Simulation summary

hybrid DFT (HSE06) predicts that MoGaSb (No. 107) has a volume of the unit cell (6 atoms) of 101.8 Å³. r2SCAN+SOC gives ZrVW2N2 (Amm2) a volume of the unit cell of 152.9 Å³ and a number of atoms in the cell of 12. DFT (r2SCAN) gives LiBaSbS3 (No. 55) a volume of the unit cell (Z = 8) of 1282 Å³. DFT (r2SCAN) predicts that ScAuZn4 (No. 119) has a volume of the unit cell of 189.0 Å³, a number of formula units Z of 2 and a volume per atom of 15.75 Å³.